GaAlN2 (space group Cm, no. 8) by vdW-DF-cx => unit-cell volume (24 atoms) 267.0 Å³
cesium sodium iron chloride double perovskite by DFT-HSE06 => unit-cell volume (Z = 4) 1141 Å³, volume per atom 28.52 Å³
Ti2Mo8AlNi (space group P-1, no. 2) by DFT-r2SCAN => unit-cell volume 182.9 Å³, number of formula units Z 1, volume per atom 15.24 Å³
Ta19Ir18Cu3 (space group P4/nmm, no. 129) by DFT-r2SCAN => unit-cell volume (80 atoms) 1246 Å³
CsCl-type ruthenium aluminide by MACE-MPA-0 (machine-learned potential) => unit-cell volume 27.25 Å³, number of formula units Z 1
PbZn4Te5 (space group Imm2, no. 44) by DFT-r2SCAN => unit-cell volume (20 atoms) 632.5 Å³
LaYBi (space group I4/mmm) by SevenNet-0 (machine-learned potential) => unit-cell volume 374.5 Å³, number of atoms in the cell 12
W2TiTe6 (space group P-6m2, no. 187) by rVV10 => unit-cell volume (Z = 1) 252.0 Å³
Mo4Cu3O12 (space group Im-3, no. 204) by DFT-r2SCAN => unit-cell volume (Z = 2) 412.0 Å³, volume per atom 10.84 Å³
cobalt aluminide (space group P2_13, no. 198) by r2SCAN+SOC => unit-cell volume 94.08 Å³, number of atoms in the cell 8
Zr4TiC5 (space group R-3m, no. 166) by DFT-PBEsol => unit-cell volume (hexagonal axes) 365.1 Å³, number of atoms in the cell 30, volume per atom 12.17 Å³
NdPmN2 (space group R-3m) by r2SCAN+rVV10 => unit-cell volume (hexagonal axes, Z = 3) 201.0 Å³
Y3HfN4 (space group C2/m, no. 12) by DFT-r2SCAN => unit-cell volume (Z = 2) 219.0 Å³
LiTi2O4 (space group Imm2, no. 44) by MACE-MPA-0 (machine-learned potential) => unit-cell volume 144.4 Å³, number of formula units Z 2
CoNiCuGa2 (space group P3m1, no. 156) by LAK => unit-cell volume 68.74 Å³, number of atoms in the cell 5, volume per atom 13.75 Å³
Lu2Mn2O7 (space group Fd-3m, no. 227) by DFT-PBEsol => unit-cell volume (88 atoms) 929.3 Å³
K2Zn(CN)4 (space group Fd-3m) by MS2 => unit-cell volume (88 atoms) 1975 Å³
MnSnS3 (space group R3, no. 146) by MACE-MPA-0 (machine-learned potential) => unit-cell volume (hexagonal axes) 659.0 Å³, number of formula units Z 6, volume per atom 21.97 Å³
Ba4PtAu (space group C2/m, no. 12) by MACE-MPA-0 (machine-learned potential) => unit-cell volume (Z = 2) 592.1 Å³
lithium tungsten oxide(IV) by DFT-r2SCAN => unit-cell volume 281.1 Å³, number of formula units Z 4, volume per atom 10.04 Å³
AuCu2Pt (space group F-43m) by rVV10 => unit-cell volume 243.9 Å³, number of formula units Z 4, volume per atom 15.24 Å³
L12 HfIr3 by PET-OMat-S (machine-learned potential) => unit-cell volume 62.35 Å³, number of formula units Z 1
CsK2Bi (space group Fm-3m) by DFT (LDA) => unit-cell volume (16 atoms) 608.1 Å³
Ba2Sr4Se3Te3 (space group C2/m) by DFT-PBEsol => unit-cell volume (24 atoms) 831.9 Å³
TiW2Al5 (space group P4/mmm, no. 123) by DFT-r2SCAN => unit-cell volume 121.2 Å³, number of atoms in the cell 8
TaAsP (space group C2/m, no. 12) by DFT-PBEsol => unit-cell volume 200.9 Å³, number of formula units Z 4
PdAuSn4 (space group P4/mmm, no. 123) by DFT-r2SCAN => unit-cell volume (Z = 1) 144.5 Å³
YSc3GaN5 (space group R3m, no. 160) by DFT-r2SCAN => unit-cell volume (hexagonal axes, 30 atoms) 348.1 Å³
In3BN4 (space group P-43m) by rSCAN => unit-cell volume (8 atoms) 99.78 Å³
PbAl2O(BO3)2 (space group R32, no. 155) by DFT-r2SCAN => unit-cell volume (hexagonal axes, 36 atoms) 509.4 Å³
Ti3TaCo4Si4 (space group Pmm2, no. 25) by DFT-PBEsol => unit-cell volume (Z = 1) 152.5 Å³, volume per atom 12.71 Å³
Ba4CoCuO6 (space group C2/m, no. 12) by DFT-r2SCAN => unit-cell volume 418.4 Å³, number of formula units Z 2